- Ba3CaGe2 (Ibam): r2SCAN absolute value of eQV_zz/h at the germanium nucleus 9.85 MHz, highest Ge NQR frequency 1.61 MHz
- Sr2Ag5Ga4 (Fmmm): r2SCAN absolute value of eQV_zz/h at the gallium nucleus 28.5 MHz, highest Ga NQR frequency 14.6 MHz
- NbPtZn (Immm): r2SCAN absolute value of eQV_zz/h at the zinc nucleus 8.16 MHz, highest Zn NQR frequency 2.39 MHz
- La2MgHfO6 (R-3): r2SCAN absolute value of eQV_zz/h at the magnesium nucleus 1.98 MHz, highest Mg NQR frequency 0.594 MHz, principal component of the electric field gradient at the hafnium site 9.33 ×10²¹ V/m², EFG asymmetry (Hf) 0.00, absolute value of eQV_zz/h at the hafnium nucleus 761 MHz, highest Hf NQR frequency 163 MHz
- ZnGa9Al2 (P4/mmm): r2SCAN absolute value of eQV_zz/h at the aluminum nucleus 4.27 MHz, highest Al NQR frequency 1.28 MHz
- CuMg2O3 (Immm): r2SCAN+U absolute value of eQV_zz/h at the magnesium nucleus 7.08 MHz, highest Mg NQR frequency 2.11 MHz
- CaNi (R-3m): r2SCAN+rVV10 absolute value of eQV_zz/h at the nickel nucleus 16.5 MHz, highest Ni NQR frequency 8.24 MHz
- Tl2SrZrSe4 (P2/m): r2SCAN+rVV10 absolute value of eQV_zz/h at the zirconium nucleus 30.2 MHz, highest Zr NQR frequency 8.99 MHz
- C6H7NS (Pc): r2SCAN+rVV10 absolute value of eQV_zz/h at the sulfur nucleus 33.4 MHz, highest S NQR frequency 16.8 MHz
- sodium hydrogen fluoride (NaHF2) (Pnnm): r2SCAN absolute value of eQV_zz/h at the hydrogen nucleus 0.056 MHz, highest H NQR frequency 0.043 MHz, principal component of the electric field gradient at the fluorine site 10.1 ×10²¹ V/m², EFG asymmetry (F) 0.05
- ScPd9Al2 (P4/mmm): r2SCAN absolute value of eQV_zz/h at the aluminum nucleus 0.344 MHz, highest Al NQR frequency 0.103 MHz
- FeRh2Cu2 (R-3m): r2SCAN absolute value of eQV_zz/h at the copper nucleus 10.5 MHz, highest Cu NQR frequency 5.24 MHz
- Ni6InBi (P4/mmm): r2SCAN absolute value of eQV_zz/h at the bismuth nucleus 47.5 MHz, highest Bi NQR frequency 7.92 MHz
- Ti3CuO (Cmcm): r2SCAN absolute value of eQV_zz/h at the oxygen nucleus 0.543 MHz, highest O NQR frequency 0.151 MHz
- ScNiGe (Pnma): r2SCAN absolute value of eQV_zz/h at the nickel nucleus 9.40 MHz, highest Ni NQR frequency 5.14 MHz, principal component of the electric field gradient at the germanium site 6.35 ×10²¹ V/m², EFG asymmetry (Ge) 0.39, absolute value of eQV_zz/h at the germanium nucleus 30.1 MHz, highest Ge NQR frequency 4.96 MHz
- Hf2Rh5Ge (Pbam): r2SCAN absolute value of eQV_zz/h at the germanium nucleus 29.4 MHz, highest Ge NQR frequency 4.78 MHz